DFT-r2SCAN run on LaPt2Ge3 [I4/mmm] finished: volume = 19.8 Å³/atom